Calculated properties

DFT-r2SCAN run on fluorite-type LuH2 (space group Fm-3m) finished: unit cell volume (12 atoms) = 124.4 Å³
DFT-r2SCAN run on rhombohedral Ba₃Dy₄O₉ (space group R3, no. 146) finished: unit cell volume (hexagonal axes, 48 atoms) = 816.0 Å³
DFT-r2SCAN run on trigonal In₄Al₂N₅P (space group P3m1, no. 156) finished: conventional cell volume (12 atoms) = 184.3 Å³, volume per atom = 15.36 Å³
PET-OMAD-S (machine-learned potential) run on monoclinic Lu₂Sc₃GaN₆ (space group Pm, no. 6) finished: unit cell volume = 136.9 Å³, number of formula units Z = 1